DFT results

formula; space group; system; functional; E_vac − E_F [eV]
CuCr2Te4; Fd-3m; (111) surface; r²SCAN; 4.70
Y4PtS2; Cmcm; (001) surface, ending in S over Y and S; r²SCAN; 3.91